First-principles data

Task: estimate the r²SCAN+rVV10 result for C24H32CoN10O10 (space group P-1).
Answer: minimum O–H interatomic distance 0.98 angstrom, minimum N–H interatomic distance 1.04 angstrom, minimum C–H interatomic distance 1.07 angstrom, minimum C–O interatomic distance 1.26 angstrom, minimum C–N interatomic distance 1.33 angstrom and shortest C–C distance 1.37 angstrom

Q: What does DFT (PBEsol) give for rhombohedral manganese metasilicate (space group R-3, rhombohedral)?
A: The magnetic moment is 0.0 μB/atom.

Q: What does r²SCAN+U give for tetragonal Ti2Ge2O5 (space group P-4m2, tetragonal)?
A: The ρ_calc is 4.54 g/cc, the energy above the lowest-energy combination of other phases is 43 meV per atom and the DOS at the Fermi level is 0.02 per eV per atom.

Q: What does r2SCAN meta-GGA give for LaIr2 (space group Fd-3m)?
A: The ħω_ph at 50% of cumulative ρ(77 K) is 9.5 meV.

Task: estimate the r2SCAN meta-GGA result for hexagonal Hf3Mn3Ge2Si (space group P-62m, hexagonal).
Answer: worst-axis ρ_0λ 58.1 ×10⁻¹⁶ Ω m² and transport spin polarization P_t 27 %

Q: What does HSE06 hybrid DFT give for monoclinic AgMnO2 (space group C2/m, monoclinic) (+2% (100) biaxial strain) (remark: not the ground state; without LO-TO splitting)?
A: The ω_max(Γ) is 655 1/cm.

Task: estimate the r2SCAN meta-GGA result for tetragonal PdPtZn2 (space group P4/mmm, tetragonal).
Answer: worst-axis ρ_0λ 17.0 ×10⁻¹⁶ Ω m²

Q: What does HSE06 hybrid DFT give for orthorhombic Ba2MgWN4 (space group Pmmn, orthorhombic)?
A: The theoretical minimum direct band gap is 2.46 eV, the theoretical band gap including spin-orbit coupling is 2.26 eV and the theoretical minimum direct band gap with spin-orbit coupling is 2.47 eV.

Task: estimate the DFT (PBEsol) result for tetragonal VMo5Ge2 (space group P-4m2, tetragonal).
Answer: volume 14 Å³ per atom

Task: estimate the r²SCAN+rVV10 result for monoclinic Ba2LaUS6 (space group P2_1/c, monoclinic).
Answer: abs(C_Q) for La 8.77 MHz and highest La NQR frequency 1.73 MHz

Task: estimate the r2SCAN meta-GGA result for orthorhombic YHf2F11 (space group Ibam, orthorhombic).
Answer: volume 14 Å³ per atom

Task: estimate the r²SCAN+rVV10 with HSE06 band edges result for Br on Po's site in GaPoBr (space group P21/c).
Answer: no. of unpaired electrons for defect charge +1 0.00, no. of unpaired electrons for defect charge 0 1 and no. of unpaired electrons for defect charge -1 0.00

Task: estimate the r2SCAN meta-GGA result for monoclinic Na3SnSi3O9F (space group C2/m, monoclinic).
Answer: m_e* (DOS) 0.53 mₑ, effective density of states for electrons at room temperature 9.6e+18 cm⁻³, spacing of the two lowest CBs 1.33 eV, effective hole mass 7.0 mₑ, hole DOS effective mass 6.9 mₑ and effective density of states in the valence band at room temperature 4.5e+20 cm⁻³

Q: What does HSE06 hybrid DFT give for orthorhombic K3Nb3O6(BO3)2 (space group Pmc2_1, orthorhombic)?
A: The theoretical bandgap energy is 3.9 eV.

Task: estimate the r2SCAN meta-GGA result for monoclinic La3Au8Al3 (space group C2/m, monoclinic).
Answer: imaginary dielectric function ε_2 (interband only) at 3 eV 8.8 and imaginary dielectric function ε_2 (interband only) at 5 eV 7.7

Task: estimate the Stillinger-Weber (force field) result for Zn2CdHgTe2Se2 (space group C2).
Answer: G_Hill 25.04 GPa, Young's modulus E in the Hill approximation 65.77 GPa, maximum zone-centre phonon frequency ω_max of the modelled cell 300.6 1/cm, mixing enthalpy with respect to I-42m Zn2CdHgSe4 and I-42m Zn2CdHgTe4 7.716 meV per atom, Poisson's ratio (Voigt–Reuss–Hill average) 0.313 and longitudinal acoustic velocity (polycrystalline average) 3.811 km/s